DFT results

Within r2SCAN, Bi7 F11 O5 (space group C2) is found to have a 46 component of the elastic stiffness tensor in Voigt notation of 0.4 GPa.

Within r2SCAN, Pt1 Ta5 (space group C2/m) is found to have a 11 component of the elastic stiffness tensor in Voigt notation of 322 GPa, a 12 component of the elastic stiffness tensor in Voigt notation of 184 GPa, a 13 component of the elastic stiffness tensor in Voigt notation of 161 GPa, a 22 component of the elastic stiffness tensor in Voigt notation of 309 GPa, a 23 component of the elastic stiffness tensor in Voigt notation of 185 GPa and a 33 component of the elastic stiffness tensor in Voigt notation of 345 GPa.